Calculated properties

Compound & Symmetry & Method & Remark & Result \\
\hline
BaMg6Ag2Au2 & Amm2 & DFT (r2SCAN) & - & volume of the unit cell (Z = 2) 486.4 Å³ \\
Hf2NbWC4 & C2/m, no. 12 & DFT (r2SCAN) & - & volume of the unit cell (Z = 2) 184.3 Å³ \\
indium trifluoride & R-3c, no. 167 & r2SCAN+rVV10 & - & volume of the unit cell (hexagonal axes) 335.0 Å³; number of formula units Z 6 \\
CrSb2F12 & P-1 & r2SCAN+U+rVV10 & - & volume of the unit cell (15 atoms) 197.1 Å³ \\
manganese(II) hydride & I4/mmm, no. 139 & DFT (PBEsol) & not the ground state & volume of the unit cell (Z = 2) 34.02 Å³; volume per atom 5.670 Å³ \\
Mn2CuAl3 & Cmmm, no. 65 & DFT (r2SCAN) & - & volume of the unit cell (12 atoms) 161.9 Å³ \\
LiMgF3 & P-1 & DFT (r2SCAN) & - & volume of the unit cell (30 atoms) 297.6 Å³ \\
PtSi2 & Fm-3m & GAM & - & volume of the unit cell (12 atoms) 187.1 Å³; volume per atom 15.59 Å³ \\
antiperovskite CdCNi3 & Pm-3m, no. 221 & DFT (LDA) & - & volume of the unit cell (Z = 1) 53.87 Å³ \\
Ag2CuSiSe4 & I-42m & DFT (PBEsol) & - & volume of the unit cell 362.4 Å³; number of atoms in the cell 16 \\
Cs2SrCl4 & I-42d, no. 122 & r2SCAN+rVV10 & - & volume of the unit cell (28 atoms) 907.5 Å³ \\
CdZnSe2 & P-4m2, no. 115 & r2SCAN+rVV10 & - & volume of the unit cell (4 atoms) 101.0 Å³ \\
In4NP2As & P3m1, no. 156 & GFN1-xTB (tight binding) & - & volume of the unit cell (Z = 2) 391.6 Å³ \\
ZnNiSb2O5 & P2_1/c, no. 14 & r2SCAN+U+rVV10 & - & volume of the unit cell 1058 Å³; number of formula units Z 8 \\
HfW3S4O4 & Cmmm & DFT (PBE) & - & volume of the unit cell 365.5 Å³; number of atoms in the cell 24; volume per atom 15.23 Å³ \\
Cd3Zn3SSe5 & Cm, no. 8 & hybrid DFT (HSE06) & - & volume of the unit cell 609.5 Å³; number of atoms in the cell 24 \\
CdZrGeO5 & C2/c, no. 15 & MACE-MPA-0 (machine-learned potential) & - & volume of the unit cell 475.0 Å³; number of formula units Z 4 \\
Al3BN2P2 & P-4m2, no. 115 & DFT (LDA) & - & volume of the unit cell (8 atoms) 100.2 Å³; volume per atom 12.52 Å³ \\
Y2ScAlO6 & Fm-3m, no. 225 & DFT (PBE) & - & volume of the unit cell (Z = 4) 459.0 Å³; volume per atom 11.48 Å³ \\
HgZnTe2 & P-4m2, no. 115 & DFT (PBEsol) & - & volume of the unit cell (4 atoms) 124.7 Å³; volume per atom 31.18 Å³ \\
NiAs-type PtSb & P63/mmc & SevenNet-0 (machine-learned potential) & - & volume of the unit cell (4 atoms) 85.26 Å³; volume per atom 21.31 Å³ \\
GaPSe4 & P-42c, no. 112 & rVV10 & - & volume of the unit cell (Z = 2) 341.1 Å³ \\
Li2CdSiSe3Te & Cm & WC & - & volume of the unit cell 402.6 Å³; number of formula units Z 2; volume per atom 25.16 Å³ \\
TiAl3-type Pd3In & - & DFT (r2SCAN) & - & volume of the unit cell 127.9 Å³; number of atoms in the cell 8 \\